* NiRhAl$_2$ (Pmma): r²SCAN unit cell volume (8 atoms) 100.4 Å³
* Cm$_2$SiBr$_2$ (P$\bar{3}$m1): r2SCAN+rVV10 unit cell volume (5 atoms) 149.5 Å³, volume per atom 29.90 Å³
* KLaVWO6 (R-3): HSE unit cell volume (hexagonal axes, 60 atoms) 748.2 Å³
* MnCo (P$\bar{6}$m2): SevenNet-0 (machine-learned potential) unit cell volume (Z = 1) 20.78 Å³
* Mg6AuIn2 (P-62m): r²SCAN unit cell volume 193.4 Å³, number of formula units Z 1
* Gd$_2$Al$_3$ (Fdd2): r²SCAN unit cell volume 918.0 Å³, number of atoms in the cell 40
* YAgSb2 (P4/nmm): r²SCAN unit cell volume 196.9 Å³, number of formula units Z 2
* In$_4$AlAs$_5$ (I$\bar{4}$): PET-OMat-S (machine-learned potential) unit cell volume 565.2 Å³, number of formula units Z 2
* Cu$_{10}$Hg$_3$Zn$_2$Sn$_5$S$_{20}$ (C2): r²SCAN unit cell volume (80 atoms) 1657 Å³
* CdHgZnSe$_3$ (Cm): Stillinger-Weber (force field) unit cell volume (Z = 2) 313.0 Å³, volume per atom 26.08 Å³
* tetraphosphorus hexasulfide (P2$_1$/m): r2SCAN+rVV10 unit cell volume (Z = 2) 471.4 Å³
* Sr8Ta15SbO48 (P1): r2SCANh unit cell volume 943.2 Å³, number of formula units Z 1